Computed values

With r²SCAN, we obtain for Zr3N2S (P63/mmc) a cell volume V (12 atoms) of 165.9 Å³.
Calculations on Cd$_{8}$S$_{3}$O$_{2}$SeTe$_{2}$ (Pmm2, #25) with r²SCAN yield a cell volume V of 405.8 Å³, a number of formula units Z of 1 and a volume per atom of 25.36 Å³.
Calculations on CuAl2 (P-3m1) with LDA yield a cell volume V (3 atoms) of 41.70 Å³.
With SevenNet-l3i5 (machine-learned potential), we obtain for SiTeS (I2$_{1}$2$_{1}$2$_{1}$, #24) a cell volume V of 353.3 Å³ and a number of atoms in the cell of 12.
Calculations on VOS (Cmmm, #65) with PBE yield a cell volume V of 160.8 Å³ and a number of formula units Z of 4.
Calculations on Mo$_{3}$PtS$_{7}$Te (P3m1, #156) with r2SCAN+D3(BJ) yield a cell volume V of 229.2 Å³ and a number of atoms in the cell of 12.
Calculations on barium iodide (Fm$\bar{3}$m, #225) with r²SCAN yield a cell volume V (12 atoms) of 576.6 Å³.
With r2SCAN+D3(BJ), we obtain for Ti$_{2}$Rh$_{6}$B (Fm$\bar{3}$m, #225) a cell volume V of 474.5 Å³, a number of atoms in the cell of 36 and a volume per atom of 13.18 Å³.
With r²SCAN, we obtain for Al2ZrN3 (R3m) a cell volume V (hexagonal axes) of 402.1 Å³ and a number of formula units Z of 6.
Calculations on TiSi$_{2}$O$_{6}$ (C2, #5) with PBE yield a cell volume V (Z = 2) of 271.1 Å³ and a volume per atom of 15.06 Å³.
With r2SCAN+U+rVV10, we obtain for cobalt oxyfluoride (Pmmn, #59) a cell volume V of 63.42 Å³ and a number of atoms in the cell of 6.
With PBEsol, we obtain for Pb4TeS2Se (Pmmm) a cell volume V of 227.8 Å³, a number of atoms in the cell of 8 and a volume per atom of 28.48 Å³.
Calculations on ReTiBa2O6 (Fm-3m, #225) with r²SCAN yield a cell volume V of 518.4 Å³ and a number of atoms in the cell of 40.
Calculations on Hf$_{3}$O$_{4}$ (P$\bar{6}$m2, #187) with r²SCAN yield a cell volume V of 110.2 Å³ and a number of atoms in the cell of 7.
Calculations on langbeinite-type Ba$_{2}$Zr$_{2}$Si$_{3}$O$_{12}$ with r²SCAN yield a cell volume V (76 atoms) of 1103 Å³.
With PET-MAD-S 1.6 (machine-learned potential), we obtain for SrAu$_{2}$Sn$_{2}$ (P4/nmm, #129) a cell volume V of 252.4 Å³ and a number of atoms in the cell of 10.
Calculations on Ni3Sn-type La3Al (P63/mmc) with HSE06 yield a cell volume V (8 atoms) of 250.2 Å³ and a volume per atom of 31.27 Å³.
With WC, we obtain for SrZn5 (P6/mmm) a cell volume V (Z = 1) of 104.2 Å³.
With PBEsol, we obtain for AgZn4 (Immm) a cell volume V (Z = 2) of 146.0 Å³ and a volume per atom of 14.60 Å³.
Calculations on K$_{2}$Th$_{2}$O$_{5}$ (C2/m, #12) with r²SCAN yield a cell volume V of 359.8 Å³, a number of formula units Z of 2 and a volume per atom of 19.99 Å³.
Calculations on Nb$_{2}$CN (Fd$\bar{3}$m, #227) with SevenNet-0 (machine-learned potential) yield a cell volume V of 726.0 Å³ and a number of formula units Z of 16.
Calculations on ScNbB$_{4}$ (Immm, #71) with r²SCAN yield a cell volume V (Z = 2) of 113.5 Å³ and a volume per atom of 9.460 Å³.
With HSE06, we obtain for MgZnSeS (Pna21) a cell volume V of 367.8 Å³, a number of atoms in the cell of 16 and a volume per atom of 22.99 Å³.
With PBEsol, we obtain for ZrTi$_{2}$N$_{3}$ (Immm, #71) a cell volume V (Z = 2) of 122.6 Å³.
With PET-MAD-S 1.6 (machine-learned potential), we obtain for SrGaSiH (P3m1) a cell volume V (Z = 1) of 74.73 Å³.
Calculations on sodium trichloride (Pc, #7) with r²SCAN yield a cell volume V (16 atoms) of 444.5 Å³.
Calculations on Ca$_{3}$Mg$_{2}$Al$_{4}$Si$_{4}$P$_{2}$ (P$\bar{3}$m1, #164) with r²SCAN yield a cell volume V of 318.4 Å³, a number of atoms in the cell of 15 and a volume per atom of 21.23 Å³.
Calculations on YAuAgIn (F-43m) with PBEsol yield a cell volume V (Z = 4) of 325.1 Å³.
Calculations on SbGaSe2Te (R3m) with LDA yield a cell volume V (hexagonal axes, Z = 3) of 376.5 Å³ and a volume per atom of 25.10 Å³.
With r²SCAN, we obtain for MgRu$_{4}$Ga$_{11}$ (P2/m, #10) a cell volume V (16 atoms) of 282.6 Å³.
Calculations on RbGeSbO$_{5}$ (Pna2$_{1}$, #33) with r²SCAN yield a cell volume V of 977.3 Å³ and a number of atoms in the cell of 64.
With PBEsol, we obtain for Ta$_{3}$Hf$_{3}$GeSi$_{2}$ (P$\bar{6}$2m, #189) a cell volume V of 157.2 Å³ and a number of formula units Z of 1.